First-principles data

compound  space group  theory  band gap pressure coefficient [meV/GPa]  calculated dE_g/d ln V [eV]  calculated change in the smallest direct energy gap per unit volumetric strain [eV]  B [GPa]
SrPtV2O8  P-3m1  DFT (r2SCAN)  11.6  -0.95  -1.01  81.9
La4CoCl5  C2/m, No. 12  r2SCAN+rVV10  -47.5  1.22  1.75  25.7